Calculated properties

r2SCAN+U gives ZnNiF4 in P-1 a one-dimensional r.m.s. amplitude of vibration of zinc atoms at 0 K of 0.044 angstrom, a one-dimensional r.m.s. amplitude of vibration of nickel atoms at 0 K of 0.043 angstrom and a one-dimensional r.m.s. amplitude of vibration of fluorine atoms at 0 K of 0.062 angstrom.
r2SCAN gives YAsSe in Pnma a one-dimensional r.m.s. amplitude of vibration of yttrium atoms at 0 K of 0.038 angstrom, a one-dimensional r.m.s. amplitude of vibration of arsenic atoms at 0 K of 0.042 angstrom and a one-dimensional r.m.s. amplitude of vibration of selenium atoms at 0 K of 0.039 angstrom.
r2SCAN predicts that YCuSi in P6_3/mmc has a one-dimensional r.m.s. amplitude of vibration of yttrium atoms at 0 K of 0.039 angstrom, a one-dimensional r.m.s. amplitude of vibration of copper atoms at 0 K of 0.045 angstrom and a one-dimensional r.m.s. amplitude of vibration of silicon atoms at 0 K of 0.050 angstrom.
r2SCAN+rVV10 predicts that AgP15 in P-1 has a one-dimensional r.m.s. amplitude of vibration of silver atoms at 0 K of 0.051 angstrom and a one-dimensional r.m.s. amplitude of vibration of phosphorus atoms at 0 K of 0.053 angstrom.
r2SCAN predicts that SrCaGa2N2 in P4mm has a one-dimensional r.m.s. amplitude of vibration of strontium atoms at 0 K of 0.038 angstrom, a one-dimensional r.m.s. amplitude of vibration of calcium atoms at 0 K of 0.050 angstrom, a one-dimensional r.m.s. amplitude of vibration of gallium atoms at 0 K of 0.048 angstrom and a one-dimensional r.m.s. amplitude of vibration of nitrogen atoms at 0 K of 0.060 angstrom.
r2SCAN predicts that Ti2GeSi in P2_1/m has a one-dimensional r.m.s. amplitude of vibration of titanium atoms at 0 K of 0.041 angstrom, a one-dimensional r.m.s. amplitude of vibration of germanium atoms at 0 K of 0.037 angstrom and a one-dimensional r.m.s. amplitude of vibration of silicon atoms at 0 K of 0.045 angstrom.
r2SCAN+rVV10 predicts that SrCaP2 in P-62m has a one-dimensional r.m.s. amplitude of vibration of strontium atoms at 0 K of 0.042 angstrom, a one-dimensional r.m.s. amplitude of vibration of calcium atoms at 0 K of 0.051 angstrom and a one-dimensional r.m.s. amplitude of vibration of phosphorus atoms at 0 K of 0.053 angstrom.
r2SCAN gives Y2Rh6BC in Fm-3m a one-dimensional r.m.s. amplitude of vibration of yttrium atoms at 0 K of 0.037 angstrom, a one-dimensional r.m.s. amplitude of vibration of rhodium atoms at 0 K of 0.035 angstrom, a one-dimensional r.m.s. amplitude of vibration of boron atoms at 0 K of 0.058 angstrom and a one-dimensional r.m.s. amplitude of vibration of carbon atoms at 0 K of 0.057 angstrom.
r2SCAN predicts that MgCdSi2As4 in I-4 has a one-dimensional r.m.s. amplitude of vibration of magnesium atoms at 0 K of 0.061 angstrom, a one-dimensional r.m.s. amplitude of vibration of cadmium atoms at 0 K of 0.045 angstrom, a one-dimensional r.m.s. amplitude of vibration of silicon atoms at 0 K of 0.049 angstrom and a one-dimensional r.m.s. amplitude of vibration of arsenic atoms at 0 K of 0.042 angstrom.
r2SCAN gives Cr3Se3S in Cm a one-dimensional r.m.s. amplitude of vibration of chromium atoms at 0 K of 0.044 angstrom, a one-dimensional r.m.s. amplitude of vibration of selenium atoms at 0 K of 0.041 angstrom and a one-dimensional r.m.s. amplitude of vibration of sulfur atoms at 0 K of 0.049 angstrom.
r2SCAN gives RbTmO2 in R-3m a one-dimensional r.m.s. amplitude of vibration of rubidium atoms at 0 K of 0.046 angstrom, a one-dimensional r.m.s. amplitude of vibration of thulium atoms at 0 K of 0.029 angstrom and a one-dimensional r.m.s. amplitude of vibration of oxygen atoms at 0 K of 0.056 angstrom.
r2SCAN predicts that Ba3ZnIr2O9 in P6_3/mmc has a one-dimensional r.m.s. amplitude of vibration of barium atoms at 0 K of 0.037 angstrom, a one-dimensional r.m.s. amplitude of vibration of zinc atoms at 0 K of 0.042 angstrom, a one-dimensional r.m.s. amplitude of vibration of iridium atoms at 0 K of 0.027 angstrom and a one-dimensional r.m.s. amplitude of vibration of oxygen atoms at 0 K of 0.060 angstrom.
r2SCAN predicts that wurtzite aluminium arsenide in P6_3mc has a one-dimensional r.m.s. amplitude of vibration of aluminum atoms at 0 K of 0.052 angstrom and a one-dimensional r.m.s. amplitude of vibration of arsenic atoms at 0 K of 0.041 angstrom.
r2SCAN gives ZrFe4Al8 in I4/mmm a one-dimensional r.m.s. amplitude of vibration of zirconium atoms at 0 K of 0.037 angstrom, a one-dimensional r.m.s. amplitude of vibration of iron atoms at 0 K of 0.038 angstrom and a one-dimensional r.m.s. amplitude of vibration of aluminum atoms at 0 K of 0.049 angstrom.
r2SCAN gives CuSb3(PO4)6 in R3 a one-dimensional r.m.s. amplitude of vibration of copper atoms at 0 K of 0.037 angstrom, a one-dimensional r.m.s. amplitude of vibration of antimony atoms at 0 K of 0.029 angstrom, a one-dimensional r.m.s. amplitude of vibration of phosphorus atoms at 0 K of 0.039 angstrom and a one-dimensional r.m.s. amplitude of vibration of oxygen atoms at 0 K of 0.059 angstrom.
r2SCAN+rVV10 predicts that Rb2K2HgSb2 in R-3m has a one-dimensional r.m.s. amplitude of vibration of rubidium atoms at 0 K of 0.063 angstrom, a one-dimensional r.m.s. amplitude of vibration of potassium atoms at 0 K of 0.072 angstrom, a one-dimensional r.m.s. amplitude of vibration of mercury atoms at 0 K of 0.045 angstrom and a one-dimensional r.m.s. amplitude of vibration of antimony atoms at 0 K of 0.049 angstrom.
r2SCAN gives Ti2Se in Pnma a one-dimensional r.m.s. amplitude of vibration of titanium atoms at 0 K of 0.042 angstrom and a one-dimensional r.m.s. amplitude of vibration of selenium atoms at 0 K of 0.036 angstrom.
r2SCAN predicts that SrLa2O4 in Pnma has a one-dimensional r.m.s. amplitude of vibration of strontium atoms at 0 K of 0.044 angstrom, a one-dimensional r.m.s. amplitude of vibration of lanthanum atoms at 0 K of 0.034 angstrom and a one-dimensional r.m.s. amplitude of vibration of oxygen atoms at 0 K of 0.064 angstrom.
r2SCAN predicts that La2Zn6Ge3 in P-62m has a one-dimensional r.m.s. amplitude of vibration of lanthanum atoms at 0 K of 0.034 angstrom, a one-dimensional r.m.s. amplitude of vibration of zinc atoms at 0 K of 0.049 angstrom and a one-dimensional r.m.s. amplitude of vibration of germanium atoms at 0 K of 0.041 angstrom.
r2SCAN predicts that LiYSe2 in R-3m has a one-dimensional r.m.s. amplitude of vibration of lithium atoms at 0 K of 0.121 angstrom, a one-dimensional r.m.s. amplitude of vibration of yttrium atoms at 0 K of 0.041 angstrom and a one-dimensional r.m.s. amplitude of vibration of selenium atoms at 0 K of 0.043 angstrom.